First-principles data

r2SCAN+DMFT at 600 K with a fixed double counting predicts that Al4Cr4NbV3 [P4mm, No. 99] has a smaller of the magnetic-ion shares of the valence and conduction band edge states in DMFT, taken as 0 when no gap exists or a wide band sets it of 0.00 %.
PBEsol+DMFT at 600 K with a fixed double counting predicts that Zr3Ti2Si3 [P63/mcm] has a smaller of the magnetic-ion shares of the valence and conduction band edge states in DMFT, taken as 0 when no gap exists or a wide band sets it of 0.00 %.